Calculated properties

NpAg₂Rb₂S₄ [C2/m]
functional: r2SCAN+rVV10 shifted to the HSE06 gap
calculated absorption onset energy minus bandgap: 0.22 eV
direct absorption edge (α = 10 μm⁻¹): 2.69 eV
α at 589 nm (direct transitions only): 1.2 per μm
ideal solar cell efficiency for a 0.5 μm thick absorber with direct absorption only: 18.4 %

Al₃InLa₄ [R3̄m]
functional: r2SCAN
spectral width of the indefinite-permittivity range: 0.00 eV
mean interband ε″ (800–2500 nm): 37

BeSrRbBr₅ [C2/c]
functional: r2SCAN+rVV10
E_form: -1.80 eV/atom

Re(0001) (P6₃/mmc)/GeO₂(101̄0) (P3₁21) interface, fit 2
functional: r2SCAN+rVV10 with HSE06 band edges
remark: this method failed a lab check: a barrier's change between two metals on one substrate
Schottky barrier Φ_p: 4.14 eV